Computed values

r²SCAN gives an interstitial S atom in B1 Co2 Fe1 [Pnma] (remark: with one B atom pushed out of its site, with the framework broken) a binding energy Eb of one inserted S atom of -2.29 eV.